Computed values

Formula, Symmetry, Case, Method, Remark, Result
La4Ru, I41/amd, -, r2SCAN, -, size of the Ru NMR quadrupolar coupling CQ 237 MHz; max. NQR freq. (Ru) 71.0 MHz
Sr4Ta3NbO14, Amm2, -, PBEsol, doubtful: the cell and its end members may not have kept one structure, ΔH_mix relative to Sr2Ta2O7 (Cmcm) and Sr2Nb2O7 (Cmcm) -0.776 meV per atom
CsCl-type HoMg(110) contact on tetragonal CuAlS2(110), -, -, r²SCAN+rVV10 with HSE06 band edges, this method failed a lab check: a barrier's change between two metals on one substrate; 4f levels left out, n-SBH 1.12 eV; p-SBH 2.01 eV
PtAg3, Pm-3m, at 4 GPa, TPSS, -, theoretical band-gap energy 0.00 eV
HfTi4Cu, "P4/mmm, No. 123", -, r2SCAN, -, CIE L* 81; CIELAB red-green coordinate a* -1; CIE b* 10; C* value in CIELAB color space 10
Ga2AlNP2, "I-4m2, No. 119", -, r2SCAN, -, "lowest zone-centre optic mode frequency (negative when imaginary) 112.2 cm^-1; orientation-averaged phonon thermal conductivity at 300 K 27.51 W m-1 K-1; κL (⊥ c, 300 K) 30.31 W m-1 K-1; lattice thermal conductivity (κxx + κyy + κzz)/3 at 300 K with one isotope per element 28.21 W m-1 K-1"
Be2SeS, "I-42d, No. 122", "Cl atom occupying a S lattice site (Cl_S), growth conditions most conducive to defect formation", r²SCAN with HSE06 band edges, -, E_form at the VBM (q = +1) -1.02 eV; E_form at the VBM (q = -1) 5.89 eV
In2Ga2PAs3, P3m1, +2.4% uniaxial strain along [0001], r2SCAN, -, average strain perpendicular to the loading direction -0.440 %
Zn3Mo2O9, "P21/m, No. 11", "Mo-on-Zn antisite defect (Mo_Zn), Wyckoff position 2e (0.35, 0.25, 0.2), at the chemical potential limit most favorable to the defect", r²SCAN with HSE06 band edges, -, E_form at the VBM (q = +3) -4.05 eV; E_form at the VBM (q = +2) -2.82 eV; E_form at the VBM (q = +1) -0.46 eV; E_form at the VBM (q = 0) 3.27 eV
K2ReCl4F2, "I4/mmm, No. 139", -, r²SCAN+rVV10, -, Néel temperature 15 K; mean-field transition temperature TMF 36 K; ΘCW -51 K; energy span of the magnon dispersion 7.5 meV; maximum spin wave speed c_max 5.5 km s⁻¹
I4/mmm In(101) on Fm-3m CaS(100), -, -, r²SCAN+rVV10, this method failed a lab check: work of separation, interface separation energy 0.50 J/m2
Ba2MgSi2O7, P-421m, -, r2SCAN, signs depend on the cell's orientation, d14 coefficient 1.5 pC/N; d36 coefficient -2.7 pC/N
Sr6Bi2PN, "P21/c, No. 14", -, r²SCAN+rVV10, -, avg. Bader vol. (Sr) 21.9 Å3; avg. Bader vol. (Bi) 65.3 Å3; avg. Bader vol. (P) 39.3 Å3; avg. Bader vol. (N) 22.6 Å3
B2 YMg, -, -, r2SCAN, -, phonon energy ħω below which 50% of the resistivity ρ(77 K) arises 11 meV
Sc2Hf3BN4, "C2/m, No. 12", (301)-oriented surface, the study of adsorption in HSE06+D4 (starting from r²SCAN's structures), -, energy change on hydrogen adsorption using the HSE06 hybrid functional with Grimme's D4 dispersion -0.771 eV
Ca4NiO6, "R-3c, No. 167", "Y atom occupying a Ca lattice site (Y_Ca), 18e site (0.37, 0, 0.25), in equilibrium with the decomposition products of the host", r²SCAN with HSE06 band edges, further charges may be stable, defect formation energy E^f for a mid-gap Fermi level -0.01 eV
C5H3NO3S, "Pna21, No. 33", -, r²SCAN+rVV10, -, mh* along c 3.2 m_e; effective hole mass parallel to b 13 m_e; hole mass along the a-axis 18 m_e
YPd2Al, "P63/mmc, No. 194", -, r2SCAN, -, electron-phonon resistivity at 300 K 16.5 μΩ cm
gamma-manganous sulfide, "P63mc, No. 186", -, HSE06, -, theoretical band-gap energy 3.93 eV
βII-trilithium vanadate, -, -, r²SCAN+rVV10, -, modulus of elasticity in shear 36 GPa; Young's modulus 93 GPa
Ca3Ga2P4, C2/c, "Si on Ga's site, in the growth that favours it most", r²SCAN with HSE06 band edges, -, defect formation energy E^f for a mid-gap Fermi level 0.68 eV
Ba2CrNbO6, P63/mmc, at 600 K, r²SCAN+U, -, "lattice thermal conductivity κL of an individual 100 nm crystallite along the a axis 2.3 W m-1 K-1; single-grain lattice thermal conductivity κl (b axis, 100 nm grain) 2.3 W m-1 K-1; intragrain lattice thermal conductivity along c for a grain size of 100 nm 2.2 W m-1 K-1"
Si in place of Ge at the interface of NiGe(010) on Ge(001), -, 0.78×10¹⁴ per cm², r2SCAN, an idealized interface; this method failed its lab check, segregation energy relative to bulk germanium -0.39 eV; energy to transfer the dopant from the NiGe interior to the interface -0.01 eV
Hf8NiIr3, "C222, No. 21", -, r2SCAN, -, heat of formation -0.64 eV per atom
Ba2Ca(BO3)2, C2/m, -, r²SCAN+rVV10, -, ρ_calc 4.79 g cm⁻³; formation energy with respect to competing phases -43 meV per atom; cohesive energy 6.46 eV per atom
CsRbCd2P2, "P4mm, No. 99", -1.6% (001) biaxial strain, PBEsol0+SOC, -, mean atomic volume 27.3 Å3/atom
Mg2ZnS3, "Cc, No. 9", (010)-oriented surface, r²SCAN+rVV10, -, E_surf 0.71 J/m2
Ba6Te5S, "C2/m, No. 12", -, r²SCAN+rVV10, -, u_rms(S) along a at 298 K 0.122 Å; rms vibrational amplitude of S in the b direction at 298 K 0.121 Å; root-mean-square displacement of sulfur along the c axis at 298 K 0.122 Å
MoPt6In, "P4/mmm, No. 123", -, r2SCAN, -, Mo magnetic moment 0.87 μB
Pt5PdCu6, "P2/m, No. 10", "(001)-oriented surface, 13.0 Å thin film", MACE-MPA-0 (machine-learned potential), -, E_surf 1.36 J/m2
Ba3EuI8, "I4/mmm, No. 139", -, r²SCAN+rVV10, -, electron effective mass mn* (density of states) 0.34 m_e; effective DOS Nc (T = 300 K) 4.9e+18 per cm³; CB1–CB2 separation within the CBM spin channel 0.35 eV; energy separation to the opposite-spin conduction band minimum 0.15 eV; DOS effective mass m*_DOS (holes) 13 m_e; 300 K effective density of valence-band states NV 1.2e+21 per cm³
MoSeI, "F-43m, No. 216", -, r2SCAN, -, avg. Bader vol. (Mo) 14.8 Å3; avg. Bader vol. (Se) 25.9 Å3; avg. Bader vol. (I) 34.0 Å3